amorphous Si25Sb10As7Se58 / r2SCAN+rVV10 (remark: a learned potential made the glass) / harmonic heat capacity at 100 K: 0.215 J/g·K / harmonic heat capacity at 150 K: 0.263 J/g·K / harmonic heat capacity at 200 K: 0.292 J/g·K / harmonic heat capacity at 250 K: 0.310 J/g·K / harmonic heat capacity at 300 K: 0.322 J/g·K / harmonic heat capacity at 400 K: 0.335 J/g·K